Calculations on SnHgRb2Te4 in I-42m, tetragonal with r2SCAN+rVV10 yield a ΔEf of -0.70 eV/atom.

With r2SCAN+rVV10, we obtain for GdKSiTe4 in P2_1, monoclinic a ΔEf of -0.96 eV/atom.

With r2SCAN+rVV10, we obtain for Cd3AsBr3 in Pm, monoclinic a ΔEf of -0.68 eV/atom.

With DFT (PBE), we obtain for LuPtIn in P-62m a ΔEf of -0.95 eV/atom.

Calculations on Cs3LiO in P63/mcm with r2SCAN meta-GGA yield a ΔEf of -0.82 eV/atom.

Calculations on VTl3Se4 in I-43m, cubic with r2SCAN+rVV10 yield a ΔEf of -0.63 eV/atom.

With r2SCAN+rVV10, we obtain for Al2La2I in P6_3/mmc, hexagonal a ΔEf of -0.93 eV/atom.

With r2SCAN+rVV10, we obtain for Zr2NBr2 in R-3m, rhombohedral a ΔEf of -1.70 eV/atom.

With r2SCAN meta-GGA, we obtain for Ga3AuEu in I4mm, tetragonal a ΔEf of -0.62 eV/atom.

Calculations on PtPbI6 in P312, trigonal with optB86b-vdW yield a ΔEf of -0.25 eV/atom.

Calculations on SrCaSe2 in R-3m with r2SCAN+rVV10 yield a ΔEf of -2.35 eV/atom.

Calculations on ZrSnS4 in P2/m with HSE06+D3 yield a ΔEf of -1.06 eV/atom.

With r2SCANh, we obtain for BiLi3O4 in P4_2/mnm, tetragonal a ΔEf of -1.66 eV/atom.

Calculations on Mo3HfTe8 in Pm, monoclinic with r2SCAN meta-GGA (remark: doubtful: it includes the strain energy of another functional's geometry) yield a ΔEf of -0.35 eV/atom.

With r2SCAN meta-GGA, we obtain for Ru2PuSi2 in I4/mmm, tetragonal a ΔEf of -0.83 eV/atom.

With r2SCAN meta-GGA, we obtain for BeSiP2 in P-4m2 a ΔEf of -0.44 eV/atom.

With r2SCAN meta-GGA, we obtain for AcTeBr in Pmmn a ΔEf of -2.05 eV/atom.

With DFT (PBEsol), we obtain for AlMoWTa in F-43m, cubic a ΔEf of 0.08 eV/atom.

Calculations on FeNi3Al2 in P-3m1 with r2SCAN meta-GGA yield a ΔEf of -0.47 eV/atom.

With r2SCAN meta-GGA, we obtain for Sr3NiCmO6 in R-3c, rhombohedral a ΔEf of -2.69 eV/atom.

With r2SCAN meta-GGA, we obtain for KAuI4O12 in P1, triclinic a ΔEf of -0.46 eV/atom.

Calculations on NaMnF3 (sodium manganese trifluoride) in Pnma, orthorhombic with DFT (PBE) yield a ΔEf of -2.50 eV/atom.

With r2SCAN+rVV10, we obtain for PaAs in Fm-3m, cubic a ΔEf of -1.19 eV/atom.

With DFT (PBE), we obtain for B2AsBi in P-4m2, tetragonal a ΔEf of 0.51 eV/atom.